DFT results

Compound & Symmetry & System & Method & Remark & Result \\
\hline
NbAg2F8 & C2/m & - & r2SCAN+rVV10 & - & Nb–F nearest-neighbor distance 1.90 Å; Ag–F nearest-neighbor distance 2.22 Å \\
La2ScIn3 & P4/mmm & - & DFT-r2SCAN & - & hyperbolic bandwidth 0.00 eV; absorptive part ε2 of the interband dielectric function averaged from 800 to 2500 nm 40 \\
amorphous Ge0.24Sb0.2Te0.056Se0.504 & - & - & r2SCAN+D3 & a learned potential made the glass & formation energy per atom -0.141 eV atom⁻¹ \\
LiEu2CN2I3 & Fd-3m & - & DFT-r2SCAN & - & vibrational contribution to the free energy at 50 K 51 meV atom⁻¹; vibrational contribution to the free energy at 100 K 45 meV atom⁻¹; vibrational contribution to the free energy at 200 K 21 meV atom⁻¹; vibrational contribution to the free energy at 298 K -12 meV atom⁻¹; vibrational contribution to the free energy at 600 K -153 meV atom⁻¹; vibrational contribution to the free energy at 1000 K -397 meV atom⁻¹ \\
NH4AuBr3 & Pmc21 & - & r2SCAN+rVV10 & - & single-crystal elastic constant C11 81.2 GPa; single-crystal elastic constant C12 11.4 GPa; single-crystal elastic constant C13 13.7 GPa; single-crystal elastic constant C22 22.3 GPa; single-crystal elastic constant C23 16.5 GPa; single-crystal elastic constant C33 27.8 GPa \\
NbTa2ZrHfC5 & Imm2 & +1.5% biaxial strain in the (001) plane & DFT-PBEsol & - & volume per atom 12 Å3/atom \\
ordered K1.5Na0.5Te2O5 & Pm & - & DFT-HSE06 & - & calculated E_gap 3.4 eV \\
C10H8FeN4O2 & P-1 & 57Fe Mössbauer effect & r2SCAN+rVV10 & - & Fe Mössbauer shift δ (w.r.t. alpha-Fe) -0.11 mm/s; quadrupole splitting (QS) at the Fe site -0.77 mm/s; electric field gradient Vzz at Fe -4.54 ×10²¹ V/m²; Fe quadrupolar asymmetry parameter ηQ 0.35 \\
amorphous Ga87Sn13 oxide & - & - & DFT-r2SCAN & a learned potential made the glass & static dielectric constant 11.403 \\
TiMnF6 & Fm-3m & (100) face, F termination above MnTiF4, from the bulk band edges & r2SCAN+U & - & E_vac − E_CBM 4.8 eV \\
Zn4PdPt2 & I4/mmm & Cd_Zn center, 1 in 16 & DFT-HSE06 & - & density of states within about 0.4 eV of the Fermi energy 0.215 states/eV per atom \\
AuSrGe2 & Cmcm & - & LDA (VWN) & - & calculated E_gap 0.0 eV \\
Ag(001) in contact with Mo2N(100) & - & - & r2SCAN+rVV10 & - & interface separation energy 2.29 J/m²; work of adhesion Wad (at most 2γ_metal) 2.29 J/m²; contact angle 40 °; interface spacing 2.29 Å \\
BiLi3O4 & I-42m & - & DFT-r2SCAN & - & volume per atom 12 Å3/atom \\
Ag6AsPS8 & Pm & -2.4% uniaxial strain along [100], other dimensions held & CHGNet 0.3.0 (machine-learned potential) & without LO-TO splitting & top zone-centre optical mode 389 1/cm \\
Rh6Sn5B2 & P-62m & (11-20) surface, ending in half a plane of Sn over 2 Sn and, on the other side, ending in half a plane of Sn over Sn2B2 & DFT-r2SCAN & - & avg. surface energy γs 1.24 J/m²; average of the principal surface stresses (mean of both faces, tension positive) 0.6 N/m \\